{"formula": "Cu2InGaSe2Te2", "sg": "C2", "case": "ε_biax = +3% in the (001) plane", "xc": "PET-OMAD-S (machine-learned potential)", "volume [Å³/atom]": 26.4}
{"formula": "Cs2Cd3Te4", "sg": "Ibam", "xc": "B3LYP", "calculated least direct gap [eV]": 2.59, "expt.": "band gap 2.45 eV (direct)"}